Calculated properties

SrAl2S4 (space group Fddd); DFT-r2SCAN; magnetic moment: 0.00 μB/formula unit
GdZnTl (space group P63/mmc, #194); r²SCAN+D3(BJ)-ATM; magnetic moment: 7.50 μB/formula unit
EuGaBi4 (space group Pnma, #62); PBE+U (remark: another spin order may be lower); magnetic moment per formula unit: 7.2 μB
TlBr2 (space group I41/a, #88); DFT-PBE; total magnetic moment: 0.00 μB per formula unit